DFT results

TaPBr [P-6m2, No. 187] / PBE+D3(BJ) / unit-cell volume: 115.2 Å³ / number of atoms in the cell: 6
KSrCl3 [P4/mbm, No. 127] / PET-OMAD-S (machine-learned potential) / unit cell volume: 321.6 Å³ / number of formula units Z: 2
NaSr3UO6 [R-3c, No. 167] / r2SCAN+U / volume of the unit cell (hexagonal axes): 1053 Å³ / number of formula units Z: 6
Ti2MoGe2 [P4/mbm, No. 127] / DFT-r2SCAN / unit-cell volume (10 atoms): 155.6 Å³ / volume per atom: 15.56 Å³
NaCuIn2Se4 [I-42m, No. 121] / MACE-MPA-0 (machine-learned potential) / unit cell volume (16 atoms): 451.6 Å³
Hg5AuCu2 [I4/mmm, No. 139] / r2SCAN+SOC / volume of the unit cell (16 atoms): 297.0 Å³
SrAuZnGa [R3m, No. 160] / DFT-PBEsol / cell volume (hexagonal axes, Z = 3): 276.3 Å³
AgMgVO4 [Pnma, No. 62] / DFT-r2SCAN / unit cell volume (Z = 4): 335.2 Å³
AlAsO4 (aluminum orthoarsenate) [P1, No. 1] / DFT-PBEsol / volume of the conventional unit cell: 364.4 Å³ / number of atoms in the cell: 24 / volume per atom: 15.18 Å³
LaHS2 [P2_1/m, No. 11] / optB88-vdW / unit-cell volume (8 atoms): 179.5 Å³ / volume per atom: 22.44 Å³
YZn3N3 [P63/mmc] / DFT-r2SCAN / unit cell volume: 172.3 Å³ / number of formula units Z: 2
RuAsSe [P2_1, No. 4] / DFT-r2SCAN / conventional cell volume: 212.8 Å³ / number of formula units Z: 4
LaHgHfAs3 [P2_1/m, No. 11] / HSE03 / unit-cell volume (Z = 2): 280.7 Å³ / volume per atom: 23.39 Å³
FeGa3 (iron trigallide) [P4_2/mnm, No. 136] / DFT-r2SCAN / conventional cell volume (16 atoms): 248.5 Å³
ThZrI4 [P2_1/m, No. 11] / r2SCAN+rVV10 / cell volume (Z = 2): 413.3 Å³
zincblende gallium bismide / r2SCAN+rVV10 / unit cell volume (8 atoms): 252.2 Å³
Tl3ClBr2 [P-3m1, No. 164] / TM / volume of the unit cell (6 atoms): 208.6 Å³ / volume per atom: 34.77 Å³
Gd2MgGe2 [P4/mbm, No. 127] / DFT-r2SCAN / unit cell volume (10 atoms): 229.5 Å³
Ga4Si2SeS [I-4, No. 82] / DFT-r2SCAN / unit-cell volume: 356.5 Å³ / number of formula units Z: 2
LuBi2O4Cl [P4/mmm, No. 123] / DFT-r2SCAN / unit-cell volume (Z = 1): 131.8 Å³
Ca2Ni3O8 [C2/m, No. 12] / r2SCAN+U / unit cell volume: 287.0 Å³ / number of formula units Z: 2
Ba2BiFeO6 [Fm-3m, No. 225] / r2SCAN+U / unit-cell volume (40 atoms): 564.8 Å³
Nb6InPb [Pm-3, No. 200] / PET-MAD-S 1.6 (machine-learned potential) / unit cell volume: 152.3 Å³ / number of atoms in the cell: 8
SrMn3InAl7Te16 [P1] / DFT-HSE06 / unit cell volume (Z = 1): 941.4 Å³
ThAg2 [P6/mmm, No. 191] / DFT-PBEsol / unit cell volume (Z = 1): 65.96 Å³
In2PAs [P-4m2, No. 115] / GFN1-xTB (tight binding) / volume of the unit cell: 109.0 Å³ / number of formula units Z: 1
PbSn3S4 [Cmmm] / DFT-r2SCAN / volume of the conventional unit cell: 400.3 Å³ / number of atoms in the cell: 16
cubic perovskite BaNbO3 / SevenNet-l3i5 (machine-learned potential) / unit-cell volume: 71.70 Å³ / number of atoms in the cell: 5
Ba3SiGe2O9 [R-3m, No. 166] / DFT (LDA) / unit cell volume (hexagonal axes, Z = 3): 557.1 Å³
LiSrAlF6 [P-31c] / DFT-r2SCAN / volume of the conventional unit cell: 228.2 Å³ / number of formula units Z: 2 / volume per atom: 12.68 Å³
Li3Zr3PdPt2Ga3 [Imm2, No. 44] / DFT-r2SCAN / conventional cell volume: 376.2 Å³ / number of atoms in the cell: 24 / volume per atom: 15.68 Å³
InBPAs [R3m, No. 160] / DFT (LDA) / unit-cell volume (hexagonal axes): 226.0 Å³ / number of atoms in the cell: 12 / volume per atom: 18.83 Å³